Computed values

Q: What does HSE06 hybrid DFT give for In4SiGe3O14 (P1)?
A: The unit cell volume (22 atoms) is 277.5 Å³.

Q: What does r2SCAN meta-GGA give for Ga2PSb (Pm)?
A: The unit cell volume is 290.5 Å³, the number of formula units Z is 3 and the volume per atom is 24.20 Å³.

Q: What does r2SCAN+rVV10 give for CdMgCa2S4 (P2/m)?
A: The unit cell volume is 165.8 Å³ and the number of formula units Z is 1.

Task: estimate the DFT (PBEsol) result for trigonal Te (P3121).
Answer: unit cell volume 97.48 Å³ and number of atoms in the cell 3

Q: What does DFT (PBE) give for PbSi4Ge5 (Cm)?
A: The unit cell volume (20 atoms) is 479.9 Å³ and the volume per atom is 24.00 Å³.

Task: estimate the PET-MAD-S 1.6 (machine-learned potential) result for Cd2HgS2Te (Cm).
Answer: unit cell volume 342.7 Å³ and number of atoms in the cell 12

Task: estimate the r2SCAN meta-GGA result for ReRaN3 (C2/c).
Answer: unit cell volume (Z = 8) 793.2 Å³

Task: estimate the r2SCAN meta-GGA result for double perovskite UMgBa2O6.
Answer: unit cell volume (Z = 4) 590.8 Å³ and volume per atom 14.77 Å³

Task: estimate the PET-OMat-S+D3(BJ) (machine-learned potential) result for HgCd2Zn3Te6 (Cm).
Answer: unit cell volume (24 atoms) 753.7 Å³

Task: estimate the r2SCAN+rVV10 result for C10H10HgI2N4 (P-1).
Answer: unit cell volume 698.8 Å³ and number of atoms in the cell 54

Q: What does SevenNet-l3i5 (machine-learned potential) give for Co9MoV2 (P-3m1)?
A: The unit cell volume is 133.4 Å³ and the number of atoms in the cell is 12.

Task: estimate the PET-OMat-S (machine-learned potential) result for CaGa (Cmcm).
Answer: unit cell volume 210.3 Å³ and number of formula units Z 4

Q: What does r2SCAN+rVV10 give for Ta2Sn2O7 (C2/c)?
A: The unit cell volume (Z = 4) is 601.5 Å³.

Q: What does r2SCAN meta-GGA give for Al14Th6Y2RbTe2 (R-3m)?
A: The unit cell volume (hexagonal axes) is 1913 Å³ and the number of atoms in the cell is 75.

Task: estimate the r2SCAN meta-GGA result for AlP (P42/mnm).
Answer: unit cell volume 171.4 Å³ and number of formula units Z 4

Q: What does PET-OMAD-S+D3(BJ) (machine-learned potential) give for Li2AsBiO6 (R3)?
A: The unit cell volume (hexagonal axes, Z = 3) is 319.2 Å³.